NiTi2O5 (Cmcm), (001) surface, 9.8 Å film by HSE06 → max. atomic spin moment ms 1.724 Bohr magnetons
Bi2WO6 (P42/mnm), electron carriers by r2SCAN+SOC → 300 K Seebeck coefficient when doped to 1e+18 carriers per cubic centimeter -485 uV/K, 300 K Seebeck coefficient when doped to 1e+19 carriers per cubic centimeter -290 uV/K, 300 K Seebeck coefficient when doped to 1e+20 carriers per cubic centimeter -118 uV/K, 300 K Seebeck coefficient when doped to 1e+21 carriers per cubic centimeter -34 uV/K
La4MgZn2Al (R-3m) by r2SCAN → real part of the dielectric constant at a wavelength of 633 nm -3.8, imaginary part of the dielectric constant at a wavelength of 633 nm 23
Sr2Au5Si3 (Ibam) by r2SCAN → small-sphere absorption in water over the 400–700 nm range 26 μm²/μm³, small-sphere absorption in water over the 700–1350 nm range 5.2 μm²/μm³